Computed values

- K2NiF4-type Sr2TiO4: r²SCAN's bands and phonons, by Fröhlich's formula Fröhlich polaron coupling constant for the carrier type with stronger coupling, using phonons from r2SCAN 3.6